compound	symmetry	theory	result
NbP	Cmcm	DFT-PBEsol	cell volume V 119.4 Å³; number of formula units Z 4
LuAl23B48	R-3m	DFT-PBEsol	cell volume V (hexagonal axes, 216 atoms) 1853 Å³
zinc cyanamide	R-3m	r2SCAN+rVV10	cell volume V (hexagonal axes, Z = 3) 125.6 Å³; volume per atom 10.47 Å³
Co4W2SiGe3	Amm2	DFT (LDA)	cell volume V 254.2 Å³; number of formula units Z 2